r2SCAN predicts that triple perovskite NaBa3Os2O9 has a sizes of spin moments (with spin-orbit coupling, Os) of 0.61 μB and a net spin moment (with spin-orbit coupling) of 2.98 μB per formula unit. r2SCAN+U gives Sr5La3Mn4W4O24 (P1) a sizes of spin moments (with spin-orbit coupling, Mn) of 4.17 μB and a net spin moment (with spin-orbit coupling) of 17.09 μB per formula unit. r2SCAN+rVV10 gives CsPuSeF2 (Cmcm) a sizes of spin moments (with spin-orbit coupling, Pu) of 4.02 μB and a net spin moment (with spin-orbit coupling) of 4.84 μB per formula unit. r2SCAN predicts that the barium actinium manganese sulfide BaAcMnS4 (Cmcm) has a sizes of spin moments (with spin-orbit coupling, Mn) of 3.65 μB and a net spin moment (with spin-orbit coupling) of 4.00 μB per formula unit. r2SCAN+U predicts that the lithium yttrium neptunium fluoride Li2YNpF8 (I-4) has a sizes of spin moments (with spin-orbit coupling, Np) of 3.37 μB and a net spin moment (with spin-orbit coupling) of 3.88 μB per formula unit. r2SCAN gives the protactinium molybdenum oxide PaMoO5 (C2/c) a sizes of spin moments (with spin-orbit coupling, Mo) of 0.45 μB. r2SCAN+U+rVV10 predicts that TlMn2SbCl8 (C2/m) has a sizes of spin moments (with spin-orbit coupling, Mn) of 4.27 μB.